Computed values

Crystal	Space group	Functional	N(EF) [per eV per atom]
Sc6CoNi2	Immm	r2SCAN	0.77
Cu₂Ni₄Y₃	C2/m	r2SCAN	0.57
Bi₃CaO₇	Pnma	r2SCAN	0.26
SnSrGe	P6₃/mmc	r2SCAN	0.13
ZnNb₄C₂Sb	P-6m2	r2SCAN	0.42
Mg2Rh4GaSi	P4/mmm	r2SCAN	0.19
InMgBa₃	Cmcm	r2SCAN	0.63
Ga₇Pt₂Y₃	Cmmm	r2SCAN	0.36
RuAl3	Cmcm	r2SCAN	0.36
VZr	P4/nmm	r2SCAN	0.93
Ti2Fe	Cmcm	r2SCAN	0.71
NiCu6Zn12	R-3	r2SCAN	0.28